Simulation summary

DFT (r2SCAN) predicts that Nb2V2W3 (C2/m) has a real part of the dielectric function at 633 nm of -2.7 and an absorptive part ε_2 of the complex permittivity for 633 nm light of 25.
DFT (r2SCAN) predicts that rhombohedral Al9Ni3Gd (R32) has a magnitude of e²qQ/h at the Ni site of 2.95 MHz and a position of the highest-frequency peak in the nickel NQR spectrum of 1.49 MHz.
r2SCAN+rVV10 predicts that TlBiPo2 (R-3m) has a Tl 6s orbital occupancy per atom of 1.9, a Tl 6s-band center vs. VBM (occupied states) of -5.41 eV, a Tl 6p orbital occupancy per atom of 1.2, a Bi 6s orbital occupancy per atom of 2.0, a Bi 6s-band center vs. VBM (occupied states) of -10.86 eV and a Bi 6p orbital occupancy per atom of 2.7.
MACE-MPA-0 (machine-learned potential) gives a Sb dopant on a Pt site (Sb_Pt) in fluorite-type In2Pt (on 1 of 8 sublattice sites) a ΔE_sub of 1.5 eV.
DFT (r2SCAN) predicts that hexagonal ordered Zr0.5Ti0.5As (P-6m2) has an average Bader volume of Zr of 14.4 Å3, an average Bader volume of Ti of 10.5 Å3 and an average Bader volume of As of 25.3 Å3.
DFT (r2SCAN) predicts that orthorhombic CuBSeS (I212121) has an optical dielectric constant of 8.35, an ionic permittivity of 1.21, an index of refraction of 2.89, a birefringence Δn of 0.070, a sub-bandgap reflectance of 0.236 and an electronic part of the polarisability (α_el) of 10.5 Å³ per formula unit.
r2SCAN+rVV10 predicts that monoclinic SrGeTe3 (P21/c) has a Te 5p-band center vs. VBM (occupied states) of -2.00 eV.
r2SCAN+rVV10 gives PuPS4 (P-1) an electron mass 3° off the [1−10] direction of 3.0 m₀ and an electron mass 3° off the [110] direction of 32 m₀.
DFT (PBEsol) gives the (110) surface of TaAu5 (C2/m) (11.1 Å film) a density of states within about 0.2 eV of the Fermi energy of 0.565 states/eV per atom.
r2SCAN+rVV10 predicts that an YGa2 (10-11) (P6/mmm)/As2S3 (010) (P21/c) junction (remark: this method failed a lab check: work of separation) has a work of interfacial separation of 0.94 J m⁻².
HSE06 + SOC gives rhombohedral ordered CdTe0.5S0.5 (R3m) a σ_a/τ (undoped, 300 K) of 1.2e-05 ×10¹⁸ per Ω m s, a σ_a/τ (undoped, 600 K) of 0.010 ×10¹⁸ per Ω m s, a σ_a/τ (undoped, 900 K) of 0.12 ×10¹⁸ per Ω m s, an intrinsic electrical conductivity in the c direction divided by the relaxation time at 300 K of 7.4e-06 ×10¹⁸ per Ω m s, an intrinsic electrical conductivity in the c direction divided by the relaxation time at 600 K of 0.0066 ×10¹⁸ per Ω m s and an intrinsic electrical conductivity in the c direction divided by the relaxation time at 900 K of 0.082 ×10¹⁸ per Ω m s.
DFT (r2SCAN) gives AgCrSnS4 (Imma) a band gap pressure coefficient of 14.5 meV/GPa, a calculated band-gap deformation potential dE_g/d ln V of -1.13 eV, a calculated volume deformation potential of the minimum direct band gap of -1.13 eV, a d ln μ/d ln V of the magnetic moment μ of 0.46 and a B of 78.4 GPa.